1. 2H-tungsten ditelluride, at 2 GPa: TM median of the energy distribution of optical transitions 3.405 eV
2. Sc3RhIr2 intermetallic [P4/mmm]: r2SCAN Sc-3d N(E_F) per eV per Sc atom 0.12, Rh-4d N(E_F) per eV per Rh atom 0.21, Ir-5d N(E_F) per eV per Ir atom 0.23
3. MgLi2SiSe4 [I-42m]: PET-OMat-S (machine-learned potential) V/N 23.9 Å3/atom
4. RuIBr2 [Amm2]: r²SCAN+rVV10 D(E_F) 0.34 per eV per atom
5. silver hafnium fluoride (Ag3HfF7) [Cm]: r2SCAN ΔH_f -2.54 eV atom⁻¹
6. Ba6MgZnSe8 [R32]: PBEsol Debye temperature from elastic wave velocities 211.8 K
7. Cu2HgSiSeSTe2 [Cm]: MS0 electron band mass 0.18 mₑ
8. tetragonal germanium dioxide, complex of arsenic at the germanium position and nitrogen at the oxygen position (As(Ge)–N(O)): HSE06 (remark: As_Ge–N_O(+4) has rearranged away from the named sites; As_Ge–N_O(+4) may not be converged) transition level (+4/+1) above E_v 0.23 eV, transition level (+4/+1) below E_c 3.51 eV
9. PdGeS3 [C2/m], hole trapped by its own lattice distortion: r²SCAN+rVV10 (remark: no self-trapped carrier was found) polaron binding energy 0.00 eV
10. calcium indate (CaIn2O4) [Fd-3m]: r²SCAN+rVV10 bulk modulus K 140 GPa
11. cesium barium uranium selenide (Cs3Ba2USe6) [C2/m]: r²SCAN+rVV10 electron DOS effective mass 6.8 mₑ, CB effective density of states at 300 K 4.4e+20 cm⁻³, splitting between the lowest CB and the next like-spin CB 0.00 eV, hole DOS mass m_dh 19 mₑ, effective density of states in the valence band at 300 K 2.1e+21 cm⁻³, VB1–VB2 splitting in the spin channel of the VBM 0.16 eV
12. Li6CdIn intermetallic [Amm2]: r2SCAN L* value 85, a* (CIELAB colour) 3, b* (CIELAB color) 0.00, chroma in the CIE L*a*b* colour space 3
13. calcium palladium fluoride (CaPdF6) [Fm-3m]: SevenNet-l3i5 (machine-learned potential) lowest optical-branch frequency at the BZ center (negative for an imaginary mode) -66.65 1/cm
14. Ni3Sn [P63/mmc], +0.8% biaxial strain in the (0001) plane: HSE06 density of states within about 0.2 eV of the Fermi energy 0.329 states/eV per atom, E(ε) − E(0) 1.725 meV per atom, mean biaxial stress (tension positive) 2.661 GPa
15. praseodymium cuprate (Pr2CuO4) [Cmce]: r2SCAN VB1–VB2 splitting in the spin channel of the VBM 0.28 eV
16. calcium ytterbium nickel germanide (CaYbNi4Ge2) [P-6m2]: r2SCAN nearest-neighbour Ni–Ge distance 2.37 angstrom, nearest-neighbour Yb–Ni distance 2.75 angstrom, nearest-neighbour Ca–Ni distance 2.86 angstrom